Calculated properties

compound	symmetry	method	remark	result
PbEu	P4/mmm	r2SCAN meta-GGA	-	mean Bader basin volume V_Bader of Eu 22.8 Å3; mean Bader basin volume V_Bader of Pb 39.7 Å3
K6CaI8	Fm-3m	r2SCAN+rVV10	-	calculated electronic band gap 4.68 eV
V2PtGa	P4/mmm	PBEsol+SOC	doubtful: it includes the strain energy of another functional's geometry	enthalpy of formation -0.42 eV atom⁻¹
non-crystalline zirconium hafnium lanthanum oxide (Zr₀.₅Hf₀.₄₂La₀.₀₈O₁.₉₆)	-	r2SCAN+rVV10	a learned potential made the glass; this method failed its lab check; its conductivities tend to be low	harmonic (Allen-Feldman) thermal conductivity at 600 K 1.06 W m⁻¹ K⁻¹